crystal	space group	system	method	remark	result
KSb	P2_1/c, no. 14	Se on the Sb site, site 4e at 0.32 0.6 0.29	r2SCAN+rVV10 with HSE06 band edges	-	ZPL energy for electron capture by the +1 charge state 0.69 eV; reorganisation energy λ for electron capture by a centre of charge +1 0.32 eV; mean phonon energy ħω for electron capture at q = +1 12 meV; lower bound on the Huang–Rhys factor S for electron capture in charge state +1 26.9; classical NMP barrier (e⁻ capture, initial charge state +1) 0.11 eV; luminescence peak if a centre of charge +1 captures an electron radiatively 0.38 eV
cristobalite-type BPO4	-	Si on the B site	r2SCAN with HSE06 band edges	-	0–0 transition energy for hole capture starting from charge state -2 8.32 eV; relaxation energy for hole capture in charge state -2 1.48 eV; mean energy of the phonons coupled to hole capture by a centre of charge -2 87 meV; classical nonradiative hole-trapping barrier (defect charge -2 before capture) 7.95 eV; vertical emission energy for radiative hole capture by the -2 state 6.85 eV; 300 K emission peak width (FWHM) for capture of a VBM hole by the -2 charge state 0.87 eV
dolomite-type MgSn(BO3)2	-	B vacancy	r2SCAN with HSE06 band edges	-	ZPL energy for electron capture by the 0 charge state 2.97 eV; classical NMP barrier (e⁻ capture, initial charge state 0) 0.00 eV
Ag3NSeO3	R3c, no. 161	N vacancy	r2SCAN with HSE06 band edges	Its formation energy is below zero at every Fermi level, so either the crystal takes up this defect in bulk, or a competing phase that would limit it isn't listed	0–0 transition energy for hole capture starting from charge state 0 1.02 eV; relaxation energy for hole capture in charge state 0 0.37 eV; mean energy of the phonons coupled to hole capture by a centre of charge 0 24 meV; classical nonradiative hole-trapping barrier (defect charge 0 before capture) 0.28 eV; vertical emission energy for radiative hole capture by the 0 state 0.64 eV; 300 K emission peak width (FWHM) for capture of a VBM hole by the 0 charge state 0.34 eV
Sr2RhTaO6	I4/m, no. 87	Ta vacancy	r2SCAN with HSE06 band edges	further charges may be stable	ZPL energy for electron capture by the -4 charge state 1.40 eV; reorganisation energy λ for electron capture by a centre of charge -4 0.23 eV; mean phonon energy ħω for electron capture at q = -4 74 meV; lower bound on the Huang–Rhys factor S for electron capture in charge state -4 3.0; classical NMP barrier (e⁻ capture, initial charge state -4) 1.52 eV; luminescence peak if a centre of charge -4 captures an electron radiatively 1.17 eV
tetragonal PbTiO3	P4mm, no. 99	N on the O site, site 2c at 0.5 0 0.35	r2SCAN with HSE06 band edges	-	ZPL energy for electron capture by the 0 charge state 2.43 eV; mean phonon energy ħω for electron capture at q = 0 55 meV
Ba2Sn3O8	C2/m, no. 12	N on the O site, site 4i at 0.09 0 0.4	r2SCAN with HSE06 band edges	-	0–0 transition energy for hole capture starting from charge state -1 2.02 eV; relaxation energy for hole capture in charge state -1 0.84 eV; mean energy of the phonons coupled to hole capture by a centre of charge -1 50 meV; lower limit of the Huang-Rhys parameter for hole capture at q = -1 16.7; classical nonradiative hole-trapping barrier (defect charge -1 before capture) 0.41 eV; vertical emission energy for radiative hole capture by the -1 state 1.18 eV
γ-TaON	-	N vacancy, site 4i at 0.05 0 0.86	r2SCAN with HSE06 band edges	further charges may be stable	0–0 transition energy for hole capture starting from charge state +1 2.39 eV; relaxation energy for hole capture in charge state +1 0.85 eV; mean energy of the phonons coupled to hole capture by a centre of charge +1 51 meV; lower limit of the Huang-Rhys parameter for hole capture at q = +1 16.9; classical nonradiative hole-trapping barrier (defect charge +1 before capture) 0.69 eV; vertical emission energy for radiative hole capture by the +1 state 1.54 eV